Simulation summary

| Crystal | Space group | Case | Functional | Remark | Result |
|---|---|---|---|---|---|
| tavorite Fe(SO4)F | C2/c, No. 15 | - | r2SCAN+U | - | me* 12.00 mₑ |
| KCuZrF7 | Cmcm | - | r2SCAN | - | formation energy relative to the convex hull 5 meV/atom; cohesive energy of the solid 4.89 eV atom⁻¹; density ρ 4.06 g/cm^3 |
| RbTl2F8 | C2/m, No. 12 | - | r2SCAN | - | minimum F–F interatomic distance 1.94 angstrom; shortest Tl–F bond length 2.14 angstrom; shortest Rb–F bond length 2.92 angstrom |
| Sr4Zn3 | R-3m | - | r2SCAN | - | reflectance at 450 nm 54 %; reflectance at 550 nm 55 %; reflectance at 633 nm 60 %; reflectance at 650 nm 61 % |
| AgIn2Sn | P-3m1, No. 164 | - | r2SCAN | - | electric field gradient Vzz at In 3.21 ×10²¹ V/m²; asymmetry parameter η of the In EFG tensor 0.00; magnitude of the In quadrupole coupling constant 59.9 MHz; position of the highest-frequency peak in the indium NQR spectrum 9.98 MHz; electric field gradient Vzz at Sn 3.05 ×10²¹ V/m²; asymmetry parameter η of the Sn EFG tensor 0.00 |
| ZrTiN2O | C2/m, No. 12 | - | LDA | - | atomic volume 12 Å3/atom |
| MoMnIrSi | F-43m, No. 216 | - | r2SCAN | - | reflectance at 450 nm 53 %; reflectance at 550 nm 57 %; reflectance at 633 nm 52 %; reflectance at 650 nm 52 % |
| Cs3PbCo2F9 | P-3m1 | - | r2SCAN+U | - | shortest Co–F bond length 2.05 angstrom; shortest Pb–F bond length 2.44 angstrom; shortest Cs–F bond length 3.07 angstrom |
| Co2AgCu | Cm, No. 8 | - | SevenNet-l3i5 (machine-learned potential) | - | atomic volume 13 Å3/atom |
| O1-NiO2 | P-3m1, No. 164 | O 1s core-level photoemission | r2SCAN+U | - | BE relative to the VBM 528.07 eV |
| MgB12C2 | Imma | C vacancy, in the growth that favours it most | r2SCAN with HSE06 band edges | further charges may be stable | formation energy for EF in the middle of the band gap 3.23 eV |
| CsIn2NpCl6 | R3, No. 146 | - | r2SCAN+rVV10 shifted to the HSE06 gap | - | refractive index at 589 nm (E ⊥ c) 1.85; n (E ∥ c, λ = 589 nm) 1.86 |
| CsKTiS3 | C2/c, No. 15 | - | HSE06 | - | calculated VBM–CBM gap 2.4 eV |
| GeAs4Se8 | F-43m, No. 216 | CB electrons | HSE06+SOC | - | thermoelectric power at 900 K and a carrier density of 1e+18 cm⁻³ -440 μV/K; thermoelectric power at 900 K and a carrier density of 1e+19 cm⁻³ -372 μV/K; thermoelectric power at 900 K and a carrier density of 1e+20 cm⁻³ -191 μV/K; thermoelectric power at 900 K and a carrier density of 1e+21 cm⁻³ -54 μV/K |
| TlVF2 | R-3m, No. 166 | - | r2SCAN+U+rVV10 | - | modulus of the V atomic spin moment with SO coupling 2.28 μB |
| YPd2Al4 | Pnma | - | r2SCAN | - | ρ × λ (worst axis) 50.2 ×10⁻¹⁶ Ω m² |
| ordered CuGa0.5Al0.5O2 | I-4, No. 82 | - | PBEsol | - | formation energy from the elements -1.5 eV atom⁻¹ |
| BaAg2BiP | P4/nmm | - | r2SCAN+rVV10 | - | wavelength at the reflectance minimum 660 nm; reflectance at the dip 31 % |
| CuPt3 | P4/mmm, No. 123 | - | SCAN+rVV10 | - | atomic volume 14 Å3/atom |
| Pd5Pt2Ag2 | P-1, No. 2 | - | r2SCAN | - | modulus of rigidity (G) 54.6 GPa; Young's modulus 149 GPa; negative ratio of transverse to axial strain 0.36; density ρ 13.6 g/cm^3; bulk modulus B 180 GPa; universal anisotropic index 1.3 |
| Ru3Se4 | R-3m, No. 166 | - | rev-vdW-DF2 | - | density ρ 7.777 g/cm^3; average nearest-neighbour interatomic distance 2.463 angstrom; lattice parameter a 3.116 angstrom; lattice parameter c 47.17 angstrom; Ru-site bond length averaged over the 6 nearest neighbours 2.617 angstrom |
| SiN2 | Pa-3, No. 205 | biaxially strained by +1.2% in the (001) plane | r2SCAN | - | E_strain 5.433 meV/atom; mean in-plane stress σ∥ (positive = tensile) 9.669 GPa |
| InAl3P2As2 | P3m1 | neutral P-on-Al antisite (next to 4 P), 32-atom cell | HSE06 | - | calculated largest gap near EF 0.376 eV; calculated HOMO-LUMO gap 0.376 eV |
| Mg2Pd8Te | Immm, No. 71 | - | r2SCAN | - | ρ × λ (worst axis) 21.5 ×10⁻¹⁶ Ω m² |